Crystal	Space group	System	Method	Remark	Result
In3GaP3As	Amm2	+1% biaxial strain in the (001) plane	HSE06	-	longest center-to-vertex distance in the Ga coordination polyhedron 2.510 Å; strain perpendicular to the (001) plane -1.022 %
LiGaSnS4	I-4	-	r2SCAN+SOC	-	electron band mass 0.42 mₑ
Fd3̄m YRh₂(100)/Pnma CaSnO₃(100) interface	-	-	r2SCAN+rVV10 with HSE06 band edges	this method failed a lab check: a barrier's change between two metals on one substrate	electron barrier height 0.76 eV; hole barrier height 3.45 eV
Zn3WN4	I-42m	-	r2SCAN shifted to the HSE06 gap	-	direct absorption edge (α = 1 μm⁻¹) 3.66 eV; theoretical energy difference ΔE (absorption onset minus band gap) 0.33 eV; direct absorption edge (α = 10 μm⁻¹) 4.15 eV; direct-transition absorption coefficient α(589 nm) 0.00 per μm; theoretical maximum power conversion efficiency of a 0.5 μm thick solar cell from direct absorption 0.6 %
12442-type As₄Ca₂F₂Fe₄K	-	-	r2SCAN	-	maximum integrated spin magnetization within an atomic sphere 2.88 μ_B; ΔE (lowest non-altermagnetic order minus lowest altermagnetic order) -99 meV per magnetic atom
TiRuPdAl	P4mm	-	r2SCAN	-	Vzz(Al) -1.07 ×10²¹ V/m²; asymmetry parameter of the electric field gradient at Al 0.00; Al quadrupolar coupling constant CQ (absolute value) 3.80 MHz; highest zero-field quadrupole resonance frequency of the Al nuclei 1.14 MHz
In₂Te₃ (indium telluride)	I4₁md, no. 109	vacancy on the In sublattice, under the most favorable growth conditions for the defect	r2SCAN+rVV10 with HSE06 band edges	further charges may be stable	defect formation energy of the +1 charge state for EF at the valence band edge 0.63 eV; defect formation energy of the 0 charge state for EF at the valence band edge 1.36 eV; defect formation energy of the -1 charge state for EF at the valence band edge 2.09 eV; defect formation energy of the -3 charge state for EF at the valence band edge 4.78 eV
La₂PtAgZn intermetallic	P2₁/m, no. 11	-	r2SCAN	-	theoretical energy band gap 0.00 eV
SrPdNpS3	P21/m	-	r2SCAN	-	energy above the convex hull 68 meV per atom; cohesive energy of the solid 4.94 eV/atom; crystallographic density Dx 6.19 g/cc; formation energy per atom including spin-orbit coupling -1.748 eV/atom
Au3CuIn2	P3m1	on the lattice of Au3AgIn2	HSE06	-	theoretical energy band gap 0.00 eV
IrTe6Br3	R-3c	-	r2SCAN + SOC	-	Eg (r2SCAN+SOC) 0.98 eV
C₆H₁₀Cl₄CuN₈	P2₁/c, no. 14	-	r2SCAN+rVV10	-	H 1s orbital occupancy per atom 0.7; occupied H 1s band center relative to the valence band maximum -6.36 eV; Cl 3p orbital occupancy per atom 5.4; occupied Cl 3p band center relative to the valence band maximum -2.34 eV